Calculated properties

| Compound | Symmetry | Method | Remark | Result | observed |
|---|---|---|---|---|---|
| C1 N1 Ta1 Zr1 | P3m1 | PET-OMat-S (machine-learned potential) | - | C44 97.57 GPa; Poisson's ratio (Voigt–Reuss–Hill average) 0.273; polycrystalline longitudinal sound velocity 6.448 km s⁻¹; polycrystalline transverse sound velocity 3.603 km s⁻¹; ΘD (elastic) 526.3 K | - |
| RbLi6BiO6 | R-3m | MACE-MPA-0 (machine-learned potential) | - | Hill shear modulus 52.74 GPa; Hill Young's modulus EH 132.2 GPa; C11 159.6 GPa; C12 61.87 GPa; C13 42.22 GPa; C33 191.3 GPa | - |
| BMe2(SC(C)(C)C), 150 °C | - | B3LYP-D3(BJ) saddle energies with OrbMol vibrations in transition-state theory and a hole-coating simulation | - | log₁₀ of the exposure P·t required to coat the hole, in Pa·s 7.06; log₁₀ of the slower surface's fractional coverage θ_slow -0.27 | - |
| R-diniobium pentoxide | - | r²SCAN+rVV10 | without LO-TO splitting | highest phonon wavenumber at q = 0 (without LO–TO splitting) 831 cm⁻¹ | highest zone-centre phonon = 995 cm⁻¹ (N, 298 K) |